Ni6Fe2O9 (space group P-31m) | r2SCAN+U | maximum on-site magnetic moment 3.98 μB | magnetisation μ_0M 0.00 T | energy gain of the FM state over the most stable alternative spin configuration -112 meV per magnetic atom
rhombohedral CoLa2Cs2S5 (space group R3m) | r2SCAN+rVV10 | maximum on-site magnetic moment 2.41 μB | magnetisation μ_0M 0.00 T | energy gain of the FM state over the most stable alternative spin configuration -58 meV per magnetic atom
trigonal CoFe2Mn3 (space group P3m1) | r²SCAN | maximum on-site magnetic moment 3.69 μB | magnetisation μ_0M 0.05 T | magnitude of the spin polarization at the Fermi level 5 %
half-Heusler BiPtCe | r²SCAN | maximum on-site magnetic moment 0.93 μB | magnetisation μ_0M 0.00 T | energy gain of the FM state over the most stable alternative spin configuration -1 meV per magnetic atom
orthorhombic Y2EuO4 (space group Cmcm) | r²SCAN | maximum on-site magnetic moment 6.62 μB | magnetisation μ_0M 0.00 T | energy gain of the FM state over the most stable alternative spin configuration -5 meV per magnetic atom
mikasaite (ferric sulfate) | r²SCAN | maximum on-site magnetic moment 3.98 μB | magnetisation μ_0M 0.00 T | energy gain of the FM state over the most stable alternative spin configuration -29 meV per magnetic atom [observed: Fe2(SO4)3 (monoclinic, P21/c): ordered moment = 4.52 μB (for Fe, neutron diffraction)]
monoclinic CrCs2I4 (space group P21/m) | GGA-PBE | maximum on-site magnetic moment 3.51 μB | magnetisation μ_0M 0.13 T | energy gain of the FM state over the most stable alternative spin configuration 0.0 meV per magnetic atom
cubic ZnPtHfLi (space group F-43m) | r²SCAN | maximum on-site magnetic moment 0.21 μB | magnetisation μ_0M 0.15 T | magnitude of the spin polarization at the Fermi level 15 % | energy gain of the FM state over the most stable alternative spin configuration 10 meV per magnetic atom
Cs2NiO3 (space group Cmcm) | r2SCAN+U (remark: the magnetic order is undecided) | maximum on-site magnetic moment 1.96 μB | magnetisation μ_0M 0.00 T | energy gain of the FM state over the most stable alternative spin configuration -1 meV per magnetic atom
monoclinic Zr2AgNaF11 (space group C2/m) | r²SCAN | maximum on-site magnetic moment 0.63 μB
triclinic Cs3NiO6 (space group P-1) | r2SCAN+U | maximum on-site magnetic moment 0.78 μB | magnetisation μ_0M 0.00 T | energy gain of the FM state over the most stable alternative spin configuration -7 meV per magnetic atom
KY2FeS5 (space group P3m1) | r²SCAN | maximum on-site magnetic moment 3.51 μB | magnetisation μ_0M 0.00 T | energy gain of the FM state over the most stable alternative spin configuration -326.5 meV per magnetic atom